DFT results

When V4SiTe4 (space group Pbam) is calculated with r2SCAN+rVV10, the density of states at the Fermi level with spin-orbit coupling is 0.30 per eV per atom.